- AgAuO2H2 (P1): r²SCAN+rVV10 magnetic moment 0.03 μB per formula unit
- Pd2Cu5 (C2/c): r2SCAN meta-GGA total magnetic moment 0.00 μB/formula unit
- Rh2Si (Pnma): r²SCAN+rVV10 net magnetic moment 0.00 μB per formula unit
- VHfP (Pnma): r2SCAN meta-GGA magnetic moment 0.00 μB per formula unit